Formula & Symmetry & Functional & Number of electrons in occupied 6d states per U atom & Number of electrons in occupied 5f states per U atom & Occupied U 5f band center relative to the valence band maximum [eV] & Number of electrons in occupied 3p states per S atom & Occupied S 3p band center relative to the valence band maximum [eV] \\
\hline
Pb2AcUS6 & R3 & r2SCAN+rVV10 & 2.6 & 2.8 & -0.82 & 4.5 & -1.92 \\